| compound | space group | system | theory | remark | result |
|---|---|---|---|---|---|
| LaAg2Ga2 | I4/mmm | - | DFT-PBEsol | - | elastic stiffness constant C33 118.9 GPa; elastic stiffness constant C44 40.18 GPa; Poisson's ratio νH in the Hill approximation 0.331; polycrystalline longitudinal sound velocity 4.058 km/s; shear sound speed (polycrystalline) 2.039 km/s; elastic-constant Debye temperature TD 249.1 K |
| gupeiite (Fe3Si) | - | - | DFT-PBEsol | - | frequency of the lowest Γ-point optical mode (negative values denote imaginary frequencies) 264.2 cm-1 |
| Ge0.24Te0.44S0.32 glass | - | - | r2SCAN+rVV10 | a learned potential made the glass; the alloy has partly unmixed | harmonic heat capacity at 100 K 0.198 kJ/(kg K); harmonic heat capacity at 150 K 0.236 kJ/(kg K); harmonic heat capacity at 200 K 0.257 kJ/(kg K); harmonic heat capacity at 250 K 0.269 kJ/(kg K); harmonic heat capacity at 300 K 0.277 kJ/(kg K); harmonic heat capacity at 400 K 0.285 kJ/(kg K) |
| C11b Ti2Pd | - | -1.5% biaxial strain in the (110) plane | r2SCAN+rVV10 | - | computed band gap 0.00 eV |
| Ge0.38Se0.54S0.08 glass | - | - | r2SCAN with HSE06's shift | a learned potential made the glass; this method failed a lab check: Tauc gap, between like materials | computed optical band gap (Tauc) 1.446 eV |
| pyrite-type NiSe2 | Pa-3 | - | DFT-r2SCAN | - | root-mean-square displacement of Ni along one axis at 298 K 0.084 angstrom; root-mean-square displacement of Se along one axis at 298 K 0.076 angstrom |
| Sr2YCu2NbO8 | P4/mmm | - | DFT-r2SCAN | - | highest spin moment in any atom-centred sphere 0.51 μ_B |
| La2PtAs | Cmcm | - | r2SCAN+rVV10 | - | shear modulus G 28.0 GPa; modulus of elasticity 75.1 GPa; negative ratio of transverse to axial strain 0.34; mass per unit volume 8.37 g/cm³; modulus of hydrostatic compression 77.4 GPa; universal anisotropic index 1.3 |
| TiNbCu8 | P4/m | - | DFT-PBEsol | - | N(E) within ~0.2 eV of EF 0.605 states/eV per atom |
| In2O3 | C2/m | - | DFT-r2SCAN | - | static dielectric constant κ 15.5 |
| Bi3FeO7 | P21 | - | r2SCAN+U | - | shear modulus G 51 GPa; modulus of elasticity 130 GPa |
| ordered BaZn2Ga1.5Al0.5 | P-4m2 | - | DFT-r2SCAN | - | occupation n_4p per Ga atom 3.1; occupied Ga 4p band center relative to the Fermi level -2.11 eV; occupation n_3p per Al atom 2.7; occupied Al 3p band center relative to the Fermi level -2.53 eV |